We ran HSE06 hybrid DFT on CaBiTaO5 [Pbca] and found that its calculated least direct gap is 4.38 eV, its calculated band gap with spin-orbit coupling is 4.07 eV, its density is 7.35 g/cm³ and its energy above competing phases is 22 meV/atom.
When C13H10NO2P [C2] is calculated with r²SCAN+rVV10, the gap slope with pressure is -241 meV/GPa, the calculated gap slope with log volume is 2.39 eV, the calculated least direct gap slope with log volume is 2.43 eV and the hydrostatic bulk modulus is 9.9 GPa.
When Si-site Ce (Ce_Si) in SiO2 glass is calculated with HSE06 hybrid DFT (remark: this method failed its lab check; a learned potential made the glass; HSE06 spreads holes too much in silica), the standard deviation over sites of the transition level above valence band (+1/0) is 0.44 eV and the standard deviation over sites of the transition level above valence band (0/-1) is 0.17 eV.
When a (0 1 0)-oriented SnNb5Se8 surface [C2/m] (top layer SnNb5Se8, then SnNb5Se8) is calculated with r2SCAN meta-GGA, the surface energy is 0.71 J/m².
We ran r2SCAN meta-GGA on Cr2RhIr [I4/mmm] and found that its Curie Weiss temperature is -910 K.
We ran r²SCAN with spin–orbit coupling on BiSb3Te6 [Cm] (remark: The undoped crystal's own electrons and holes change the coefficient by 10 μV/K or more up to 10¹⁸ per cm³ at 300 K, up to 10¹⁹ at 600 K and up to 10²⁰ at 900 K, and the second set's often at heavier doping and lower temperature too. Those values hang on the gap, and on giving electrons and holes the same relaxation time. r2SCAN usually makes a gap too narrow. HSE06 gives these bands a gap of 0.12 eV) and found that its undoped Seebeck coefficient (300 K) is 55 μV/K, its undoped Seebeck coefficient (600 K) is 46 μV/K and its undoped Seebeck coefficient (900 K) is 33 μV/K.
We ran r²SCAN with spin–orbit coupling on valence-band holes in HfTi2Ni4Sb4 [I-42m] (remark: The undoped crystal's own electrons and holes change the coefficient by 10 μV/K or more up to 10¹⁸ per cm³ at 600 K and up to 10¹⁹ at 900 K, and the second set's often at heavier doping and lower temperature too. Those values, of which some even have their sign reversed, hang on the gap, and on giving electrons and holes the same relaxation time. HSE06 gives these bands a gap of 0.88 eV) and found that its highest power factor over relaxation time (300 K) is 34 ×10¹⁰ W/(m K² s), its highest power factor over relaxation time (600 K) is 58 ×10¹⁰ W/(m K² s) and its highest power factor over relaxation time (900 K) is 65 ×10¹⁰ W/(m K² s).
When Zn3Al2SeS5 [R3] is calculated with r2SCAN meta-GGA, the mean phonon frequency (Zn) is 148 cm-1, the mean phonon frequency (Al) is 326 cm-1, the mean phonon frequency (Se) is 160 cm-1 and the mean phonon frequency (S) is 264 cm-1.
We ran r²SCAN+rVV10 on Sr10In2N3 [C2/m] and found that its volume is 30.7 Å³ per atom.
We ran a learned potential, on a structure that the potential relaxed and DFT didn't on Ho3ZrSb5 [P63/mcm] and found that its volume by a learned potential, on a structure that it relaxed and DFT didn't is 25.07 Å³ per atom, its formation energy by a learned potential, on a structure that it relaxed and DFT didn't is -1.006 eV per atom and its energy above rivals by a learned potential, on a structure that it relaxed and DFT didn't is 94 meV per atom.
When ordered Sn1.5Si1.5Pb [P3m1] (at 1 GPa) is calculated with r2SCAN meta-GGA, the lattice constant a is 4.377 Å, the lattice constant c is 14.43 Å, the density is 5.930 g/cm³, the mean distance to the nearest neighbour is 2.624 Å, the shortest distance from Pb to its first shell of neighbours is 2.677 Å and the longest distance from Pb to its first shell of neighbours is 2.910 Å.
We ran r²SCAN+rVV10 on 119Sn Mössbauer spectroscopy of Na4Ca2SnAs4 [Cc] and found that its isomer shift against CaSnO3 or SnO2 (Sn) is 1.55 mm/s, its quadrupole splitting (Sn) is 0.39 mm/s, its field gradient Vzz (Sn) is -4.10 ×10²¹ V/m² and its field gradient's asymmetry (Sn) is 0.93.
We ran r2SCAN meta-GGA on Y2Ru3Ge [R-3m] and found that its magnetisation is 0.22 T and its spin polarisation at Fermi level is -3 %.
We ran SevenNet-l3i5 (machine-learned potential) on HfZrCSi [R3m] (remark: without LO-TO splitting) and found that its highest zone-center phonon frequency is 516 cm⁻¹.
When Zr3TaSn2 [P-3m1] is calculated with PBEsol+SOC, the density of states within about 0.2 eV of the Fermi level is 0.656 states/eV per atom.
We ran r²SCAN+rVV10 with HSE06 band edges on a BiOI(001) (P4/nmm)/TaON(111) (P21/c) heterostructure and found that its valence offset (film less substrate) is 0.212 eV and its conduction offset (film less substrate) is -0.854 eV.